DFT results

Q: What does SG4 give for In$_{3}$AlZn$_{2}$Si$_{2}$N$_{8}$ [C2, monoclinic]?
A: The unit cell volume is 384.6 Å³ and the number of formula units Z is 2.

Task: estimate the r²SCAN result for AlBiSr$_{2}$O$_{5}$ [P2$_{1}$, monoclinic].
Answer: unit cell volume (18 atoms) 284.0 Å³ and volume per atom 15.78 Å³